{"compound": "Na2SSnTe3Zn", "space_group": "Cm", "method": "HSE06 hybrid DFT", "volume of the conventional unit cell [Å³]": 528.4, "number of atoms in the cell": 16, "volume per atom [Å³]": 33.02}
{"compound": "CoNi", "space_group": "R-3m", "method": "EAM (force field)", "cell volume V (hexagonal axes) [Å³]": 66.18, "number of formula units Z": 3, "volume per atom [Å³]": 11.03}
{"compound": "CGe7Sn4", "space_group": "P3m1", "method": "SOGGA", "conventional cell volume [Å³]": 290.3, "number of atoms in the cell": 12}
{"compound": "Ga2Mg2S3Se2", "space_group": "P-3m1", "method": "r2SCAN+rVV10", "conventional cell volume [Å³]": 191.9, "number of atoms in the cell": 9}
{"compound": "Co2Ge2MoSiTi3", "space_group": "Pm", "method": "r2SCAN+rVV10", "unit cell volume [Å³]": 125.0, "number of formula units Z": 1}
{"compound": "Ni3Al", "space_group": "Pmmn", "method": "DFT-LDA", "unit cell volume (8 atoms) [Å³]": 85.07}
{"compound": "kesterite BeCu2S4Sn", "method": "r2SCAN meta-GGA", "cell volume V [Å³]": 293.8, "number of atoms in the cell": 16, "volume per atom [Å³]": 18.36}
{"compound": "intermetallic Pt2Mg3In", "space_group": "Pn-3m", "method": "MS-PBEl", "unit cell volume (Z = 2) [Å³]": 249.8}
{"compound": "intermetallic MnCo3", "space_group": "P63/mmc", "method": "MACE-MPA-0 (machine-learned potential)", "volume of the conventional unit cell (8 atoms) [Å³]": 89.10}
{"compound": "Cd4STe5Zn2", "space_group": "P3m1", "method": "PET-OMAD-S (machine-learned potential)", "unit cell volume [Å³]": 367.1, "number of atoms in the cell": 12}
{"compound": "intermetallic RuIr", "space_group": "P-3m1", "method": "DFT-LDA", "unit cell volume [Å³]": 53.93, "number of formula units Z": 2}
{"compound": "InGa4AlAs6", "space_group": "Cm", "method": "PET-OMat-S (machine-learned potential)", "unit cell volume [Å³]": 592.7, "number of atoms in the cell": 24}